{"compound": "monoclinic HfO2", "space_group": "P21/c", "system": "S on O's site next to interstitial Li", "method": "r2SCAN meta-GGA", "remark": "S_O–Li_i(+5) may not be converged; a level of S_O–Li_i may be missing", "(5+/3+) level relative to the valence band maximum [eV]": 0.53}
{"compound": "Cd(HF)(AsF6)2", "space_group": "P21/c", "system": "In substituting for Cd (In_Cd)", "method": "HSE06 hybrid DFT", "remark": "further charges may be stable", "(+/−) level relative to the valence band maximum [eV]": 5.42, "(+/−) level's depth below the conduction band minimum [eV]": 1.56}
{"compound": "zinc-blende SiGe", "system": "complex of P substituting for Ge and a vacant Ge site (P_Ge–Va_Ge), an ordered alloy", "method": "HSE06 hybrid DFT", "remark": "P_Ge–v_Ge(0) can rearrange into a lower defect; P_Ge–v_Ge(-1) can rearrange into a lower defect; the host may rearrange around P_Ge–v_Ge(-1); P_Ge–v_Ge can rearrange into a lower defect", "acceptor ionization energy (0/−) [eV]": 0.21, "(0/−) level's depth below the conduction band minimum [eV]": 0.88}
{"compound": "Ba2BiInSe5", "space_group": "Cmc21", "system": "Bi on Ba's site, site 4a at 0 0.11 0", "method": "r²SCAN+rVV10 with HSE06 band edges", "remark": "further charges may be stable", "(+/0) level relative to the valence band maximum [eV]": 1.77, "donor ionization energy (+/0) [eV]": 0.01}
{"compound": "Y2MoO3(SeO3)3", "space_group": "P-1", "system": "N substituting for O (N_O), site 2i at 0.08 0.6 0.38", "method": "r²SCAN with HSE06 band edges", "(+/0) level relative to the valence band maximum [eV]": 1.43, "donor ionization energy (+/0) [eV]": 2.75, "acceptor ionization energy (0/−) [eV]": 1.95, "(0/−) level's depth below the conduction band minimum [eV]": 2.23}
{"compound": "wurtzite aluminum nitride", "space_group": "P63mc", "system": "complex of C substituting for N and Hf substituting for Al (C_N–Hf_Al)", "method": "PBE0", "(3+/+) level relative to the valence band maximum [eV]": 0.40, "(+/0) level relative to the valence band maximum [eV]": 1.42, "acceptor ionization energy (0/−) [eV]": 5.97}
{"compound": "4H-silicon carbide", "space_group": "P63mc", "system": "Nb substituting for C (Nb_C), site 2a at 0 0 0.19", "method": "HSE06 hybrid DFT", "(2+/+) level relative to the valence band maximum [eV]": 1.44, "(2+/+) level's depth below the conduction band minimum [eV]": 1.70, "(+/0) level relative to the valence band maximum [eV]": 2.41, "donor ionization energy (+/0) [eV]": 0.73, "acceptor ionization energy (0/−) [eV]": 2.62, "(0/−) level's depth below the conduction band minimum [eV]": 0.53}
{"compound": "wurtzite gallium nitride", "space_group": "P63mc", "system": "complex of Cd substituting for Ga and P substituting for N (Cd_Ga–P_N)", "method": "r2SCAN meta-GGA", "remark": "Cd_Ga–P_N(+4) can rearrange into a lower defect; Cd_Ga–P_N(+4) may not be converged; Cd_Ga–P_N can rearrange into a lower defect", "(4+/0) level relative to the valence band maximum [eV]": -0.08}
{"compound": "TeSe5", "space_group": "C2", "system": "O on Se's site, site 4c at 0.11 0.62 0.82", "method": "r²SCAN+rVV10 with HSE06 band edges", "(0/2−) level relative to the valence band maximum [eV]": 0.82, "(0/2−) level's depth below the conduction band minimum [eV]": 0.56}
{"compound": "amorphous Al2HfO5", "system": "Be substituting for Al (Be_Al), mean over sites", "method": "r2SCAN meta-GGA", "remark": "the same calculation in HSE06 failed its lab check; a learned potential made the glass", "acceptor ionization energy (0/−) [eV]": 0.32}
{"compound": "CuGa3As2Te2", "space_group": "P-4m2", "system": "Mg substituting for Ga (Mg_Ga), site 2f at 0.5 0.5 0.27", "method": "HSE06 hybrid DFT", "acceptor ionization energy (0/−) [eV]": 0.04, "(0/−) level's depth below the conduction band minimum [eV]": 0.90}
{"compound": "CaTe2O5", "space_group": "P21/c", "system": "C substituting for O (C_O), site 4e at 0.48 0.61 0.09", "method": "HSE06 hybrid DFT", "remark": "further charges may be stable", "(4+/2+) level relative to the valence band maximum [eV]": 1.84, "(4+/2+) level's depth below the conduction band minimum [eV]": 2.87, "(2+/+) level relative to the valence band maximum [eV]": 2.25, "(2+/+) level's depth below the conduction band minimum [eV]": 2.47, "(+/0) level relative to the valence band maximum [eV]": 2.78, "donor ionization energy (+/0) [eV]": 1.94}
{"compound": "quartz (silica)", "space_group": "P3221", "system": "complex of C substituting for Si and an interstitial F atom (C_Si–F_i)", "method": "r2SCAN meta-GGA", "remark": "some electrons of C_Si–F_i(-3) may be the host's own; C_Si–F_i(-3) may not be converged; C_Si–F_i can rearrange into a lower defect", "(2−/3−) level relative to the valence band maximum [eV]": 6.59}
{"compound": "Ca3Ge4", "space_group": "P63/m", "system": "N substituting for Ge (N_Ge), site 12i at 0.09 0.35 0.1", "method": "DD-RSH-CAM", "(+/0) level relative to the valence band maximum [eV]": 0.58, "donor ionization energy (+/0) [eV]": 0.01}
{"compound": "SrCaP2", "space_group": "P-62m", "system": "S substituting for P (S_P), site 4h at 1/3 2/3 0.31", "method": "HSE06 hybrid DFT", "(+/0) level relative to the valence band maximum [eV]": 0.29, "donor ionization energy (+/0) [eV]": 0.84, "acceptor ionization energy (0/−) [eV]": 0.36, "(0/−) level's depth below the conduction band minimum [eV]": 0.77}
{"compound": "alpha-gallium germanium telluride", "system": "vacant Ge site (Va_Ge)", "method": "r²SCAN+rVV10 with HSE06 band edges", "acceptor ionization energy (0/−) [eV]": 0.03, "(0/−) level's depth below the conduction band minimum [eV]": 0.87, "(−/2−) level relative to the valence band maximum [eV]": 0.10, "(−/2−) level's depth below the conduction band minimum [eV]": 0.80}